{"formula": "tetragonal Zn₄Zr₃", "sg": "I4/mmm, tetragonal", "xc": "r2SCAN", "bulk resistivity times mean free path along the axis where the product is largest [×10⁻¹⁶ Ω m²]": 49.1}
{"formula": "orthorhombic K₂AgO₄N", "sg": "Pca2₁, orthorhombic", "xc": "HSE06", "theoretical VBM–CBM gap [eV]": 2.16}
{"formula": "NaAu4In2", "sg": "I4/mcm", "xc": "PBEsol with the coupling to phonons", "Sommerfeld coefficient [mJ/(mol K²)]": 7.34}
{"formula": "orthorhombic Bi₂Ru₂Y₇", "sg": "Imm2, orthorhombic", "xc": "r2SCAN", "largest spin magnetic moment in an atom-centered sphere [Bohr magnetons]": 0.31}
{"formula": "cubic V₄MgSe₈", "sg": "F4̄3m, cubic", "xc": "HSE06", "theoretical VBM–CBM gap [eV]": 1.09}
{"formula": "InP/In₀.₉₃₇₅Al₀.₀₆₂₅As₀.₂₅P₀.₇₅ heterojunction grown on InP(001)", "xc": "HSE06+SOC", "CBO (In₀.₉₃₇₅Al₀.₀₆₂₅As₀.₂₅P₀.₇₅ relative to InP) [eV]": -0.031, "VBO (InP relative to In₀.₉₃₇₅Al₀.₀₆₂₅As₀.₂₅P₀.₇₅) [eV]": -0.128, "theoretical E_g(InP) [eV]": 1.384, "theoretical E_g(In₀.₉₃₇₅Al₀.₀₆₂₅As₀.₂₅P₀.₇₅) [eV]": 1.225}
{"formula": "CuIrF6", "sg": "P-1", "case": "at 300 K", "xc": "r2SCAN", "frequency below which phonons contribute 50% of κ_L [cm-1]": 59, "frequency below which phonons contribute 90% of κ_L [cm-1]": 170}
{"formula": "triclinic C₃₄H₂₆", "sg": "P1̄, triclinic", "xc": "r2SCAN", "r2SCAN-calculated gap in the absence of spin-orbit effects [eV]": 2.40}